Computed values

Within PBEsol, AuCu₂Cl₃ in P3m1, trigonal is found to have a volume of the unit cell (12 atoms) of 237.6 Å³.

Within PBEsol, AgCuAl₄ in C2/m, monoclinic is found to have a unit-cell volume of 184.1 Å³, a number of atoms in the cell of 12 and a volume per atom of 15.34 Å³.

Mg2Cl3Br in P3m1 was studied in LDA, where its volume of the unit cell (6 atoms) equals 131.6 Å³ and its volume per atom equals 21.93 Å³.

Sc₂Te₂Se in Fddd, orthorhombic was studied in r²SCAN, where its conventional cell volume (80 atoms) equals 2255 Å³.

Al₂RhO₅ in C2/c, monoclinic was studied in r²SCAN, where its cell volume equals 302.4 Å³ and its number of formula units Z equals 4.

PbZnSbF in P4/nmm, tetragonal was studied in PBEsol, where its cell volume V (Z = 2) equals 168.6 Å³.

Within PET-MAD-S 1.6 (machine-learned potential), Ba₂PtAl in R3m, rhombohedral is found to have a unit cell volume (hexagonal axes) of 458.3 Å³ and a number of atoms in the cell of 12.

Within HSE03+SOC, Hf₂Mn in I4/mmm, tetragonal is found to have a volume of the conventional unit cell of 108.6 Å³ and a number of formula units Z of 2.

Within r2SCAN+rVV10, Cd₂Al₂Te₅ in C2, monoclinic is found to have a unit cell volume (Z = 2) of 589.5 Å³.

Within PBEsol, In₂AlP₃ in P3m1, trigonal is found to have a unit-cell volume of 141.9 Å³ and a number of formula units Z of 1.

Within r2SCAN+rVV10, KTiIO₆ in P312, trigonal is found to have a cell volume V (Z = 1) of 134.2 Å³ and a volume per atom of 14.91 Å³.

PtAsTe in Pmn2₁, orthorhombic was studied in PBEsol, where its unit cell volume equals 131.4 Å³ and its number of formula units Z equals 2.